r2SCAN with HSE06 band edges predicts that As on C's site in 4H-SiC (space group P63mc) (site 2b at 1/3 2/3 0.44) (remark: further charges may be stable) has a trap depth E$_c$ − E$_t$ (+/0) of 0.05 eV. Measurements on SiC (4H, P63mc) find a defect level below the conduction band of 127 meV (for As, donor, cubic site).
derived from diffusion Monte Carlo on cohesion (with LDA's fixed nodes) and from the RPA on formation and cohesion (on r2SCAN's orbitals) gives TeSe$_2$ (space group C2, monoclinic) an amount by which the random phase approximation underestimates the cohesive energy of 0.08 eV per atom.
DFT-r2SCAN predicts that CaSbAsO$_6$ (space group P$\bar{3}$1c, trigonal) has a mean onsite force constant of the calcium atoms of 111 N/m, a mean onsite force constant of the antimony atoms of 633 N/m, a mean onsite force constant of the arsenic atoms of 568 N/m and a mean onsite force constant of the oxygen atoms of 258 N/m.
DFT-r2SCAN gives LaRh$_4$O$_8$ (space group R$\bar{3}$m, rhombohedral) a number of electrons in occupied 2p states per O atom of 4.8 and an O 2p-band center vs. E$_F$ (occupied states) of -4.52 eV.
HSE06 with spin–orbit coupling gives La$_2$GeI$_2$ (space group P$\bar{3}$m1, trigonal) an intrinsic Seebeck coefficient at room temperature with DOS scattering of -610 μV/K, an intrinsic Seebeck coefficient at 600 K with DOS scattering of -444 μV/K and an intrinsic Seebeck coefficient at 900 K with DOS scattering of -344 μV/K.
DFT-HSE06 predicts that CuZn3InS5 (space group P1) has a lattice thermal conductivity along the a axis at room temperature from the Boltzmann transport equation with HSE06 of 12.54 W/(m·K), a bb component of the lattice thermal conductivity tensor at room temperature (BTE with HSE06 force constants) of 11.20 W/(m·K), a lattice part of the thermal conductivity parallel to c at room temperature (Boltzmann transport theory, HSE06 hybrid DFT) of 10.88 W/(m·K), a Λ$_{50}$ at room temperature (phonon BTE, HSE06) of 276.4 nm, a direction-averaged LTC in the isotopically pure limit at room temperature (phonon BTE at the HSE06 level) of 11.62 W/(m·K) and a relative contribution of four-phonon processes to the scattering of heat-carrying modes at room temperature, from the Boltzmann transport equation with HSE06 of 15.1 %.
r2SCAN shifted to the HSE06 gap with spin–orbit coupling gives KBi(NO$_3$)Cl$_3$ (space group P2$_1$/c, monoclinic) a refractive index along the b axis at 589 nm of 1.91, a 589 nm refractive index along an indicatrix axis inclined at 17° to a of 1.95 and a refractive index at 589 nm at 30° to the c axis of 1.97.
DFT-r2SCAN gives a zinc-for-yttrium substitution in amorphous Y$_2$O$_3$ (mean over sites, Fermi level at the valence band's top, against hcp Zn and hcp Y) (remark: the same calculation in HSE06 failed its lab check; a learned potential made the glass) a formation energy in charge state 0 of 7.01 eV and a formation energy in charge state -1 of 7.26 eV.
r2SCAN+D3(BJ) predicts that an ultrathin sheet of tetragonal stannous oxide (1 layer) has a cleavage energy E$_{cl}$ of 0.47 J/m².
r2SCAN shifted to the HSE06 gap gives BaAg$_2$CrS$_4$ (space group I222, orthorhombic) a n$_a$(589 nm) of 2.86, a refractive index along the b axis at 589 nm of 2.61 and a refractive index at 589 nm for light polarized along c of 2.68.
DFT-r2SCAN gives Hf$_3$Mn (space group Immm, orthorhombic) an unscreened free-electron (Drude) plasma energy of 4.09 eV, a smallest principal value of unscreened ħω_p of 3.67 eV, a ħω of the lowest plasmon of 18.31 eV, a solar absorptance of an opaque sample of 45 %, a daylight transmittance of a 10 nm film of 20 % and a bandwidth of hyperbolic dispersion of 0.00 eV.
DFT-HSE06 predicts that C4H5AgN2 (space group P21/c) has a calculated minimum direct energy gap of 4.62 eV and a calculated electronic band gap E$_g$ with SOC included of 4.56 eV.
DFT-r2SCAN predicts that ScAuGaAl (space group Pmmm, orthorhombic) has a ρλ along the worst axis of 12.0 ×10⁻¹⁶ Ω m².
r2SCAN+DMFT at 600 K with a fixed double counting gives ScCoNi$_4$ (space group F$\bar{4}$3m, cubic) (double counting: fixed, bands: r2scan, kelvin: 600) a magnetic-ion character at the poorer band edge in DMFT, set to 0 if gapless or if a wide band determines the gap of 0.00 % and a mean persistent Co moment (DMFT) of 1.63 Bohr magnetons.
DFT-r2SCAN gives U$_2$Re$_2$C$_3$ (space group C2/m, monoclinic) an elastic modulus c$_{44}$ of 96.4 GPa, an elastic modulus c$_{55}$ of 93.3 GPa, an elastic modulus c$_{66}$ of 116 GPa, an elastic modulus c$_{15}$ of 31.3 GPa, an elastic modulus c$_{25}$ of 6.4 GPa and an elastic modulus c$_{35}$ of 18.4 GPa.
r2SCAN+rVV10 with HSE06 band edges gives a selenium vacancy in In$_6$Se$_7$ (space group P2$_1$/m, monoclinic) (site 2e at 0.16 0.25 0.49, in the growth that favours it most) (remark: further charges may be stable) a defect formation enthalpy with the Fermi energy at midgap of 1.19 eV.
r2SCAN+U predicts that Ba2NiUO6 (space group Fm-3m) has a calculated minimum direct energy gap of 1.65 eV.
DFT-r2SCAN predicts that terbium orthophosphate (TbPO$_4$) (space group P2$_1$/c, monoclinic) (remark: 4f levels left out) has a calculated minimum direct energy gap of 6.62 eV.
DFT-r2SCAN gives ScNbSnC (space group P$\bar{6}$m2, hexagonal) a ratio of absorption cross-section to particle volume for a small sphere suspended in water at wavelengths of 400 to 700 nm of 15 μm²/μm³ and a ratio of absorption cross-section to particle volume for a small sphere suspended in water at wavelengths of 700 to 1350 nm of 4.9 μm²/μm³.
DFT-r2SCAN predicts that Pd2In (space group Pnma) has a R(450 nm) of 52 %, a R(550 nm) of 58 %, a R(633 nm) of 65 % and a R(650 nm) of 65 %.
DFT-r2SCAN predicts that Cu$_2$In (space group C2/c, monoclinic) (+2.4% biaxial strain in the (010) plane, other dimensions held) has a near-Fermi-level density of states (DOS, window half-width ≈ 0.2 eV) of 0.277 states/eV per atom, a strain energy of 12.59 meV/atom and an avg. in-plane stress (+ = tension) of 5.200 GPa.
DFT-r2SCAN predicts that Cu2CdPbS2Se2 (space group C2) (on the lattice of Cu2CdGeS2Se2) has a softest optical mode frequency at q = 0 (negative if unstable) of 32.07 cm-1.
DFT-r2SCAN gives Sr$_2$MgSb$_2$ (space group Cmc2$_1$, orthorhombic) an orientationally averaged clamped-ion permittivity of 8.30, an average total dielectric constant (electronic + ionic) of 14.2, a mean energy ⟨ħω⟩ of the polar phonon modes of 21 meV and an average phonon energy of 15 meV.
r2SCAN with HSE06 band edges predicts that interstitial Ti in HfTiO4 (space group I41/a) (in the growth that favours it most) (remark: further charges may be stable) has a formation energy E$_f$ of the defect with charge +4 for a Fermi level at the top of the valence band of -11.30 eV, a formation energy E$_f$ of the defect with charge +3 for a Fermi level at the top of the valence band of -8.12 eV, a formation energy E$_f$ of the defect with charge +2 for a Fermi level at the top of the valence band of -4.72 eV and a formation energy E$_f$ of the defect with charge 0 for a Fermi level at the top of the valence band of 3.23 eV.